1. RbCrS2 (R-3m, No. 166): r2SCAN shifted to the HSE06 gap calculated absorption onset relative to the band gap 0.36 eV, direct absorption onset at α = 10 μm⁻¹ 2.99 eV, direct contribution to the absorption coefficient at 589 nm 0.00 per μm, photovoltaic efficiency limit of a 0.5 μm film from direct optical transitions 5.8 %
2. Cu2Se3 (Fdd2, No. 43): r2SCAN meta-GGA net spin moment 0.00 μ_B/atom
3. La4O4Se2S (Amm2, No. 38): r2SCAN meta-GGA (remark: signs depend on the cell's orientation) piezoelectric charge constant (d15) 73.6 pC/N, piezoelectric charge constant (d24) -1.1 pC/N, piezoelectric charge constant (d31) 1.6 pC/N, piezoelectric charge constant (d32) -1.0 pC/N, piezoelectric charge constant (d33) 0.4 pC/N
4. sulvanite-type Cu3VSe4, terbium atom occupying a copper lattice site: r2SCAN with HSE06 band edges (remark: 4f levels left out) (+2/+1) charge transition level above the VBM 0.38 eV, (+2/+1) charge transition level below the CBM 1.35 eV, (+1/0) charge transition level above the VBM 0.89 eV, (+1/0) charge transition level below the CBM 0.84 eV, (0/-1) charge transition level above the VBM 1.40 eV, (0/-1) charge transition level below the CBM 0.33 eV
5. Si2N2O (Cmc21), B on Si's site next to B on Si's site: HSE06 hybrid DFT binding energy for B_Si (q = -1) + B_Si (q = 0) ⇌ (B_Si–B_Si) (q = -1) (positive if bound) 0.57 eV, binding energy for B_Si (q = -1) + B_Si (q = -1) ⇌ (B_Si–B_Si) (q = -2) (positive if bound) -0.87 eV
6. Ba3ZnRu2O9 (P-3m1, No. 164): r2SCAN meta-GGA (remark: without LO-TO splitting) highest Γ-point phonon frequency 729 cm⁻¹
7. Eu3AsSe2 (Immm, No. 71): r2SCAN+rVV10 electric field gradient (EFG) Vzz at arsenic nuclei 1.06 ×10²¹ V/m², As-site field-gradient asymmetry parameter 0.96, magnitude of the As quadrupole coupling constant 7.97 MHz, highest pure quadrupole resonance frequency of arsenic 4.55 MHz, electric field gradient (EFG) Vzz at selenium nuclei -0.78 ×10²¹ V/m², Se-site field-gradient asymmetry parameter 0.45
8. TlInTiF6 (Cm, No. 8), (010) slab, 12.1 Å film: GGA-PBEsol conduction band minimum below the vacuum level 4.00 eV
9. RbBiCrCl6 (C2, No. 5): r2SCAN+U+rVV10 effective mass mn* for electrons 17° away from [101] 3.4 mₑ, electron m* (∥ b) 5.2 mₑ, effective mass mn* for electrons 17° away from [10−1] 9.3 mₑ
10. teepleite (Na2[B(OH)4]Cl), n-type conduction: r2SCAN + SOC thermoelectric power (TEP) at 600 K with doping of 1e+18 per cubic centimetre -493 μV K⁻¹, thermoelectric power (TEP) at 600 K with doping of 1e+19 per cubic centimetre -298 μV K⁻¹, thermoelectric power (TEP) at 600 K with doping of 1e+20 per cubic centimetre -124 μV K⁻¹
11. Y6Ge3TeS2 (C2/m, No. 12): r2SCAN+rVV10 electronic DOS at the Fermi energy 0.15 per eV per atom
12. MgB (R-3m, No. 166), (0001) slab, Mg-terminated, with 2 B beneath: r2SCAN meta-GGA WF 4.23 eV
13. Rb2CeSnTe4 (P2/m): r2SCAN+rVV10 μ_0M_s 0.039 T
14. Cu2InAlSe3S (P1, No. 1), hole carriers: HSE06 + SOC (S²σ/τ)_max at T = 300 K 14 ×10¹⁰ W/(m K² s), (S²σ/τ)_max at T = 600 K 43 ×10¹⁰ W/(m K² s), (S²σ/τ)_max at T = 900 K 66 ×10¹⁰ W/(m K² s)
15. Mg2V3O8 (C2/m, No. 12): r2SCAN+U C46 -22.4 GPa
16. La2ReO5 (I4/m), electrons: r2SCAN + SOC (remark: The undoped crystal's own electrons and holes change the coefficient by 10 μV/K or more up to 10¹⁹ per cm³ at 900 K, and the second set's often at heavier doping and lower temperature too. Those values, of which some even have their sign reversed, hang on the gap, and on giving electrons and holes the same relaxation time. r2SCAN usually makes a gap too narrow. HSE06 gives these bands a gap of 1.98 eV) thermoelectric power (TEP) at 300 K with doping of 1e+18 per cubic centimetre -714 μV K⁻¹, thermoelectric power (TEP) at 300 K with doping of 1e+19 per cubic centimetre -516 μV K⁻¹, thermoelectric power (TEP) at 300 K with doping of 1e+20 per cubic centimetre -319 μV K⁻¹, thermoelectric power (TEP) at 300 K with doping of 1e+21 per cubic centimetre -126 μV K⁻¹
17. Nd3CdO (Pm-3m, No. 221): r2SCAN meta-GGA average volume per atom 24.5 A^3/atom
18. Lu2ZrN3 (P-3m1, No. 164): PET-OMAD-S (machine-learned potential) bulk modulus 215 GPa
19. SrMgGe (Pnma, No. 62), (100) slab, Sr-terminated, with Mg beneath, from the bulk band edges: r2SCAN meta-GGA conduction band minimum below the vacuum level 1.54 eV
20. Cu4In3AlSe8 (P1, No. 1), hole carriers: HSE06 + SOC (S²σ/τ)_max at T = 300 K 8.1 ×10¹⁰ W/(m K² s), (S²σ/τ)_max at T = 600 K 25 ×10¹⁰ W/(m K² s), (S²σ/τ)_max at T = 900 K 43 ×10¹⁰ W/(m K² s)
21. Ti2Pd3 (Cmcm, No. 63): r2SCAN meta-GGA electronic DOS at the Fermi energy 0.67 per eV per atom
22. K2Ce(PO4)2 (I41/amd, No. 141): r2SCAN meta-GGA (remark: has imaginary modes) electronic part of the relative permittivity (εel) 3.27, real part of the refractive index 1.81, Δn 0.045, normal-incidence reflectivity from ε∞ 0.083, αel 21.4 Å³ per formula unit, highest polar LO phonon frequency 1122 cm⁻¹
23. HoNiGe3 (Cmmm, No. 65): r2SCAN meta-GGA mean Bader atomic volume of holmium 16.3 Å³, mean Bader atomic volume of nickel 13.9 Å³, mean Bader atomic volume of germanium 19.3 Å³
24. Rb2Ti2O5 (C2/m, No. 12): r2SCAN+U formation energy per atom -2.89 eV/atom
25. wolframite-type InVO4, (010) slab, terminated by 2 O, with V beneath, from the bulk band edges: r2SCAN meta-GGA surface ionization potential (IP) 7.51 eV
26. Ni6PdAl (P4/mmm, No. 123): r2SCAN meta-GGA μ_0M_s 0.44 T, spin polarization of the density of states at the Fermi level -62 %
27. AsO2 (Pc, No. 7): r2SCAN+rVV10 energy above the convex hull 50 meV/atom, cohesive energy (E_coh) 4.15 eV/atom, calculated density 4.27 g/cm³
28. I-Cu2WS4 (I-42m, No. 121), chlorine atom occupying a sulfur lattice site, in the growth that favours it most: r2SCAN+rVV10 with HSE06 band edges E_form at the VBM (q = +1) 0.28 eV, E_form at the VBM (q = 0) 1.62 eV, E_form at the VBM (q = -1) 3.93 eV
29. CuMnGeS4 (Imma, No. 74): r2SCAN meta-GGA avg. Bader charge (Cu) 0.61 e, avg. Bader charge (Mn) 1.32 e, avg. Bader charge (Ge) 1.34 e, avg. Bader charge (S) -0.82 e
30. Fe2Ni5Pt4 (C2/m, No. 12): r2SCAN meta-GGA rigidity modulus 82.2 GPa, E-modulus 220 GPa, Poisson's ratio σ 0.34, calculated density 14 g/cm³, bulk modulus 222 GPa, universal anisotropy index A^U 0.83
31. CaYZn10 (Pmmm, No. 47): r2SCAN meta-GGA Ca 3d PDOS at EF (states/eV/Ca atom) 0.50, Y 4d PDOS at EF (states/eV/Y atom) 0.90, Zn 3d PDOS at EF (states/eV/Zn atom) 0.007
32. Hg2TeS (I-42d, No. 122): r2SCAN+rVV10 imaginary part of the interband dielectric function at 0.5 eV 4.1, imaginary part of the interband dielectric function at 0.75 eV 3.9, imaginary part of the interband dielectric function at 1 eV 3.8, imaginary part of the interband dielectric function at 1.25 eV 4.0, imaginary part of the interband dielectric function at 1.5 eV 4.4, imaginary part of the interband dielectric function at 2 eV 8.2